First-principles data

crystal	space group	theory	result	experiment
Ba5MgSc2Mo2O15	R-3m	r2SCAN, harmonic, at constant volume	harmonic phonon specific heat Cph at 298 K using the r2SCAN functional 505 J/(mol K)	-
Ir2NiSn	P4/mmm	PBEsol+DMFT	Sommerfeld parameter γ 9.232 mJ/(mol K²)	-
Mn2Fe3Co2	I4mm	PBEsol+DMFT	Sommerfeld parameter γ 60.739 mJ/(mol K²)	-
Sc2MnZn6	P-3m1	r²SCAN	E_hull 67 meV per atom; cohesion energy 2.49 eV per atom; electronic DOS g(EF) 0.61 per eV per atom; γ_bare 12.87 mJ/(mol K²); crystallographic density Dx 6.08 g/cm^3	-
chalcopyrite AgGaTe2	-	PET-OMAD-S (machine-learned potential)	αV/3 (300 K) 8.902 ppm/K; average Grüneisen parameter at 300 K 0.918; CP(T = 300 K) 97.32 J/(mol K); third-law entropy at 298.15 K 177.92 J/(mol K)	linear thermal expansion coefficient 4.2 10⁻⁶/K, standard entropy 186.8 J/(mol K) (298 K, EMF)
Ru7B3	P63mc	r²SCAN	vibrational entropy at 50 K 15 J/(mol K); vibrational entropy at 100 K 67 J/(mol K); vibrational entropy at 200 K 170 J/(mol K); vibrational entropy at 298 K 248 J/(mol K); vibrational entropy at 600 K 407 J/(mol K); vibrational entropy at 1000 K 530 J/(mol K)	-
Mg2Au4GaSn	R-3m	r²SCAN	E_hull 95 meV per atom; cohesion energy 3.22 eV per atom; electronic DOS g(EF) 0.26 per eV per atom; γ_bare 4.96 mJ/(mol K²); crystallographic density Dx 11.64 g/cm^3; formation energy with SOC -0.321 eV per atom	-
NaTi5Se8	C2/m	r²SCAN	E_hull 16 meV per atom; cohesion energy 4.55 eV per atom; electronic DOS g(EF) 0.32 per eV per atom; γ_bare 10.8 mJ/(mol K²); crystallographic density Dx 4.95 g/cm^3	-
Cs3CuCd2Cl9	P-3m1	r2SCAN+rVV10	E_hull 25 meV per atom; cohesion energy 3.11 eV per atom; electronic DOS g(EF) 0.16 per eV per atom; γ_bare 5.5 mJ/(mol K²); crystallographic density Dx 4.18 g/cm^3	-
PdSi6	Cmcm	PET-MAD, harmonic, at constant volume, on a structure that the potential relaxed and DFT didn't	harmonic phonon heat capacity at 298 K calculated with a machine-learned potential 143.5 J/(mol K)	-
NbMnFeGa	F-43m	r²SCAN	E_hull 104 meV per atom; cohesion energy 4.43 eV per atom; electronic DOS g(EF) 0.30 per eV per atom; γ_bare 2.88 mJ/(mol K²); crystallographic density Dx 7.91 g/cm^3	-
NpPt	Cmcm	r²SCAN	E_hull 0.0 meV per atom; cohesion energy 6.09 eV per atom; electronic DOS g(EF) 0.71 per eV per atom; γ_bare 3.36 mJ/(mol K²); crystallographic density Dx 15.41 g/cm^3; formation energy with SOC -0.995 eV per atom	-